Simulation summary

Task: estimate the HSE06 result for pentavanadium octasulfide (No. 12) (remark: other calculations of this phase find no net moment).
Answer: magnetic moment 9.00 μB per formula unit

Task: estimate the r²SCAN result for NdRe$_{2}$Si$_{2}$ (No. 139) (remark: 4f moments left out).
Answer: magnetic moment 0.00 μB per formula unit

Task: estimate the r²SCAN result for NaSnFe$_{2}$F$_{9}$ (No. 15).
Answer: magnetic moment 0.00 μB per formula unit

Q: What does PBE give for Ir2ZrGa (P63/mmc)?
A: The magnetic moment is 0.00 μB per formula unit.

Q: What does r²SCAN give for Ti2NiAl3 (P63/mmc) (remark: doubtful)?
A: The magnetic moment is 2.59 μB per formula unit.

Q: What does r²SCAN give for Ti$_{3}$Ru$_{6}$AlGe$_{2}$ (No. 71)?
A: The magnetic moment is 0.00 μB per formula unit.

Q: What does LDA give for CoAgCu$_{4}$ (No. 8) (remark: another spin order may be lower)?
A: The magnetic moment is 1.39 μB per formula unit.

Q: What does r2SCAN+rVV10 give for La$_{2}$CoNiO$_{6}$ (No. 148)?
A: The magnetic moment is 3.00 μB per formula unit.

Q: What does r²SCAN give for SrCaPd (No. 160)?
A: The magnetic moment is 0.00 μB per formula unit.

Q: What does r²SCAN give for EuHf6WO16 (P1) (remark: the magnetic order is undecided)?
A: The magnetic moment is 7.00 μB per formula unit.

Task: estimate the r2SCAN+rVV10 result for Bi2InGaO6 (Pm).
Answer: magnetic moment 0.00 μB per formula unit

Task: estimate the r2SCAN+rVV10 result for H2CoO2 (P-3m1) (remark: other calculations of this phase find no net moment).
Answer: magnetic moment 3.0 μB per formula unit